{"compound": "LaAuGe", "space_group": "P6_3mc", "method": "DFT (r2SCAN)", "lanthanum 5d occupation number per atom": 2.0, "mean energy of the filled lanthanum 5d states measured from the Fermi level [eV]": -2.95, "lanthanum 4f occupation number per atom": 0.2, "mean energy of the filled lanthanum 4f states measured from the Fermi level [eV]": -2.10, "gold 5d occupation number per atom": 9.5, "mean energy of the filled gold 5d states measured from the Fermi level [eV]": -5.35}